With r²SCAN, for the best-conducting or the mean polarisation, we obtain for Au$_{6}$CaGe$_{2}$ (space group P4/mmm) (remark: above a zero of ε1 at 1.62 eV that is too damped to count) an energy of the first plasmon for the polarisation of highest conductivity or averaged over polarisations of 11.03 eV.
With r²SCAN, for the best-conducting or the mean polarisation, we obtain for Ag$_{2}$Cs$_{5}$Cl$_{4}$ (space group P4/mmm) an energy of the first plasmon for the polarisation of highest conductivity or averaged over polarisations of 2.01 eV.
Calculations on InMgN (space group P$\bar{3}$m1) with r²SCAN+rVV10, for the best-conducting or the mean polarisation yield an energy of the first plasmon for the polarisation of highest conductivity or averaged over polarisations of 8.91 eV.
With r²SCAN, for the best-conducting or the mean polarisation, we obtain for Sr3PbN (space group Pm-3m) an energy of the first plasmon for the polarisation of highest conductivity or averaged over polarisations of 1.63 eV.